Simulation summary

HSE06 + SOC gives p-type conduction in BrCl (bromine(I) chloride) (space group Cmcm) a maximum PF/τ at room temperature of 28 ×10¹⁰ W/(m K² s), a maximum PF/τ at 600 K of 62 ×10¹⁰ W/(m K² s) and a maximum PF/τ at 900 K of 74 ×10¹⁰ W/(m K² s).
TM gives ThRhAs (space group P-43m) a spectral reflectance at 589 nm of 52.64 %, a refractive index at 589 nm of 3.260, an extinction coefficient at 589 nm of 3.064, a refractive index at 193 nm of 1.281 and an extinction coefficient at 193 nm of 2.219.
As measured, SiC (P63mc) has a band gap of 3.2 eV (2H). GFN1-xTB (tight binding) gives 2H-carborundum (space group P63mc) a calculated bandgap energy of 2.69 eV.
r²SCAN predicts that SnRh2Y5 (space group I4/mcm) has a magnetization M of 0.00 Bohr magnetons per atom.
r2SCAN with HSE06 band edges predicts that the H_i defect in La5O2NS4 (space group C2/m) has a transition level (+/-) above Ev of 1.70 eV and a transition level (+/-) below Ec of 0.57 eV.
r²SCAN gives Al4ZnNi2La (space group Immm) an elastic stiffness constant C44 of 45.0 GPa, an elastic stiffness constant C55 of 59.5 GPa and an elastic stiffness constant C66 of 85.9 GPa.
r²SCAN predicts that tetrarooseveltite (bismuth orthoarsenate) has an elastic stiffness constant C11 of 215 GPa, an elastic stiffness constant C12 of 144 GPa, an elastic stiffness constant C13 of 100 GPa, an elastic stiffness constant C33 of 186 GPa, an elastic stiffness constant C44 of 40.3 GPa and an elastic stiffness constant C66 of 75.7 GPa.
r²SCAN predicts that beta-lead(II) orthovanadate has a high-frequency dielectric constant of 4.99, a phonon contribution to the static permittivity of 41.6, a refraction index of 2.23, a Δn of 0.104, a sub-bandgap reflectance of 0.146 and an electronic polarisability of 27.5 Å³ per formula unit.
r²SCAN predicts that matlockite-type neodymium oxide chloride has a bulk modulus B0 of 84 GPa.
PET-OMAD-S (machine-learned potential) gives ordered CsLiSe0.5Te0.5 (space group P4mm) (remark: without LO-TO splitting) a highest optical phonon frequency at Γ of 322 cm-1.
r²SCAN gives CoMnTiHf (space group P4mm) an unsigned on-site spin magnetic moment (Ti, w/ SOC) of 0.20 μ_B and an unsigned on-site spin magnetic moment (Co, w/ SOC) of 1.11 μ_B.
r²SCAN gives Mg2GaO2(BO3) (space group Pbam) (at 600 K) a median group velocity of heat-carrying phonons along the direction of highest thermal conductivity of 3.9 km/s and a median lifetime of phonons carrying heat along the best-conducting direction of 1.5 ps.